DFT results

| Crystal | System | Functional | Remark | Formation energy (charge 0, Fermi level at VBM) [eV] | Formation energy (charge -2, Fermi level at VBM) [eV] |
|---|---|---|---|---|---|
| wurtz-stannite SnCdCu2S4 | cadmium vacancy (VCd), under the most favorable growth conditions for the defect | r2SCAN with HSE06 band edges | further charges may be stable | 2.25 | 2.60 |